{"compound": "PtTeBr2", "space_group": "P-1, #2", "method": "r²SCAN+rVV10", "conduction-band mass along the layers [m_0]": 0.41, "electron DOS effective mass [m_0]": 0.63, "effective density of states at the conduction band edge at 300 K [cm⁻³]": 1.3e+19, "energy separation to the next conduction band [eV]": 0.22, "hole eff. mass [m_0]": 1.1, "hole eff. mass (in-plane) [m_0]": 1.2}